Calculated properties

r²SCAN run on Ag2WTe4O12 in C2/c finished: silver electric field gradient (Vzz) = 6.68 ×10²¹ V/m², silver electric field gradient (EFG) asymmetry parameter = 0.33, tungsten electric field gradient (Vzz) = -9.62 ×10²¹ V/m², tungsten electric field gradient (EFG) asymmetry parameter = 0.64
r²SCAN run on Sc3RuGa3 in C2/m finished: ruthenium electric field gradient (Vzz) = -8.39 ×10²¹ V/m², ruthenium electric field gradient (EFG) asymmetry parameter = 0.80, abs(CQ) for Ru = 93.3 MHz, highest NQR transition frequency for Ru = 25.5 MHz
r²SCAN run on Y2MoO3(SeO3)3 in P-1 finished: molybdenum electric field gradient (Vzz) = 10.1 ×10²¹ V/m², molybdenum electric field gradient (EFG) asymmetry parameter = 0.72, abs(CQ) for Mo = 5.38 MHz, highest NQR transition frequency for Mo = 1.49 MHz
r2SCAN+rVV10 run on C12H14CaN4O8 in C2/c finished: calcium electric field gradient (Vzz) = 0.88 ×10²¹ V/m², calcium electric field gradient (EFG) asymmetry parameter = 0.96, abs(CQ) for Ca = 0.867 MHz, highest NQR transition frequency for Ca = 0.167 MHz
r²SCAN run on CaPd4Sb2 in P42/mnm finished: calcium electric field gradient (Vzz) = -0.91 ×10²¹ V/m², calcium electric field gradient (EFG) asymmetry parameter = 0.12, abs(CQ) for Ca = 0.901 MHz, highest NQR transition frequency for Ca = 0.193 MHz, palladium electric field gradient (Vzz) = -2.66 ×10²¹ V/m², palladium electric field gradient (EFG) asymmetry parameter = 0.24
r2SCAN+rVV10 run on ScPSe4 in P-1 finished: scandium electric field gradient (Vzz) = -1.58 ×10²¹ V/m², scandium electric field gradient (EFG) asymmetry parameter = 0.81, abs(CQ) for Sc = 8.43 MHz, highest NQR transition frequency for Sc = 1.68 MHz, phosphorus electric field gradient (Vzz) = -1.19 ×10²¹ V/m², phosphorus electric field gradient (EFG) asymmetry parameter = 0.29
r²SCAN run on Th4P3N2 in C2/m finished: nitrogen electric field gradient (Vzz) = -0.80 ×10²¹ V/m², nitrogen electric field gradient (EFG) asymmetry parameter = 0.43, abs(CQ) for N = 0.396 MHz, highest NQR transition frequency for N = 0.339 MHz
r2SCAN+U run on RaMnF4 in Cmc21 finished: radium electric field gradient (Vzz) = 29.1 ×10²¹ V/m², radium electric field gradient (EFG) asymmetry parameter = 0.26, manganese electric field gradient (Vzz) = 2.26 ×10²¹ V/m², manganese electric field gradient (EFG) asymmetry parameter = 0.73, abs(CQ) for Mn = 18.0 MHz, highest NQR transition frequency for Mn = 4.98 MHz
r2SCAN+rVV10 run on C9H13ClN2O6 in P21 finished: chlorine electric field gradient (Vzz) = 1.63 ×10²¹ V/m², chlorine electric field gradient (EFG) asymmetry parameter = 0.94, abs(CQ) for Cl = 3.21 MHz, highest NQR transition frequency for Cl = 1.83 MHz
r²SCAN run on Ca2La2RhPt2 in C2/m finished: calcium electric field gradient (Vzz) = -3.23 ×10²¹ V/m², calcium electric field gradient (EFG) asymmetry parameter = 0.15, abs(CQ) for Ca = 3.18 MHz, highest NQR transition frequency for Ca = 0.680 MHz, lanthanum electric field gradient (EFG) asymmetry parameter = 0.01
r²SCAN run on Ti2Te in I4/mmm finished: titanium electric field gradient (Vzz) = -3.05 ×10²¹ V/m², titanium electric field gradient (EFG) asymmetry parameter = 0.00, abs(CQ) for Ti = 18.2 MHz, highest NQR transition frequency for Ti = 3.90 MHz, tellurium electric field gradient (Vzz) = 10.0 ×10²¹ V/m², tellurium electric field gradient (EFG) asymmetry parameter = 0.00
r²SCAN run on Li2Al2Si3O10·2H2O in Fdd2 finished: lithium electric field gradient (Vzz) = 0.095 ×10²¹ V/m², lithium electric field gradient (EFG) asymmetry parameter = 0.83, abs(CQ) for Li = 0.092 MHz, highest NQR transition frequency for Li = 0.051 MHz, aluminum electric field gradient (Vzz) = -0.73 ×10²¹ V/m², aluminum electric field gradient (EFG) asymmetry parameter = 0.76
r2SCAN+rVV10 run on C12H28N2O4Pd in P-1 finished: nitrogen electric field gradient (Vzz) = -4.39 ×10²¹ V/m², nitrogen electric field gradient (EFG) asymmetry parameter = 0.64, abs(CQ) for N = 2.17 MHz, highest NQR transition frequency for N = 1.98 MHz
r2SCAN+rVV10 run on La3AlSe2 in Immm finished: aluminum electric field gradient (Vzz) = 2.24 ×10²¹ V/m², aluminum electric field gradient (EFG) asymmetry parameter = 0.56, abs(CQ) for Al = 7.94 MHz, highest NQR transition frequency for Al = 2.26 MHz, selenium electric field gradient (Vzz) = 0.37 ×10²¹ V/m², selenium electric field gradient (EFG) asymmetry parameter = 0.46
r2SCAN+rVV10 run on C19H15OP in P-1 finished: phosphorus electric field gradient (Vzz) = -12.4 ×10²¹ V/m², phosphorus electric field gradient (EFG) asymmetry parameter = 0.05, oxygen electric field gradient (Vzz) = -17.5 ×10²¹ V/m², oxygen electric field gradient (EFG) asymmetry parameter = 0.35, abs(CQ) for O = 10.8 MHz, highest NQR transition frequency for O = 3.18 MHz
r2SCAN+rVV10 run on La12Co5Ru in C2/m finished: ruthenium electric field gradient (Vzz) = -1.87 ×10²¹ V/m², ruthenium electric field gradient (EFG) asymmetry parameter = 0.13, abs(CQ) for Ru = 20.8 MHz, highest NQR transition frequency for Ru = 6.22 MHz